Computed values

Formula; Symmetry; Method; Volume of the conventional unit cell [Å³]; Number of atoms in the cell
Cr₃Rh₃Ir₂; Immm; r2SCAN meta-GGA; 219.4; 16